Simulation summary

According to r2SCAN+U, FeSO4 (Pnma, #62) has an rms displacement of O along the a axis at 298 K of 0.101 Å, an rms displacement of O along the b axis at 298 K of 0.098 Å and an rms vibrational amplitude of oxygen in the c direction at 298 K of 0.101 Å.
According to r²SCAN, PbAs2O6 (P-31m, #162) has an rms vibrational amplitude of lead in the c direction at 298 K of 0.096 Å, an rms displacement of Pb perpendicular to c at 298 K of 0.097 Å, an rms vibrational amplitude of arsenic in the c direction at 298 K of 0.073 Å, an rms displacement of As perpendicular to c at 298 K of 0.057 Å, an rms vibrational amplitude of oxygen in the c direction at 298 K of 0.086 Å and an rms displacement of O perpendicular to c at 298 K of 0.076 Å.
According to r²SCAN, YScCF2 (P3m1, #156) has an rms vibrational amplitude of fluorine in the c direction at 298 K of 0.090 Å and an rms displacement of F perpendicular to c at 298 K of 0.092 Å.
At the r2SCAN+rVV10 level, SrSb2F12 (P-1, #2) shows an rms displacement of Sr along the a axis at 298 K of 0.120 Å, an rms displacement of Sr along the b axis at 298 K of 0.125 Å, an rms vibrational amplitude of strontium in the c direction at 298 K of 0.122 Å, an rms displacement of Sb along the a axis at 298 K of 0.100 Å, an rms displacement of Sb along the b axis at 298 K of 0.097 Å and an rms vibrational amplitude of antimony in the c direction at 298 K of 0.100 Å.